Laboratory data

| composition | ordered moment [μB], measured |
|---|---|
| Mn2Sb (P4/nmm, Cu2Sb type, Mn II site, for Mn) | 3.9 |
| Tb3Fe5O12 (garnet, C1 site of non-collinear double umbrella structure, R-3c model, for Tb, 5 K) | 8.1 |
| LaMnAsO (P4/nmm, ZrCuSiAs type, for Mn) | 3.3 |